Formula  Symmetry  lab value  Functional  Remark  Enthalpy of formation [eV per atom]
Cu4AgAl3  Pmma  -  r²SCAN  -  -0.2
niobium pentafluoride  C2/m, monoclinic  formation enthalpy = -1813.8 kJ/mol, or -3.1331 eV/atom (298 K)  SCAN  -  -3.4
Al₄N₃P  Pm, monoclinic  -  r²SCAN  -  -1.2
lutetium nickel borocarbide  I4/mmm, tetragonal  -  vdW-DF2  -  -0.4
MgZrTe₂  P6₃/mmc, hexagonal  -  SCAN  -  -0.9
NaLiCoS₂  Cm, monoclinic  -  LDA  doubtful: it includes the strain energy of another functional's geometry  -0.8
Fe₂CoP₆  P1̄, triclinic  -  r²SCAN  -  -0.5
Ni₄CuSn  C2/m, monoclinic  -  MACE-MPA-0 (machine-learned potential)  -  -0.1
AgSc₂AsSe₂  I4̄m2, tetragonal  -  HSE06  -  -1.1
Zr₃InN₂  P6₃/mmc, hexagonal  -  GGA-PBEsol  -  -1.5
Ag3Bi3MnSe8  R-3m  -  r2SCAN+rVV10  -  -0.4
Ga₃Al₃P₂As₄  P3m1, trigonal  -  GGA-PBEsol  -  -0.4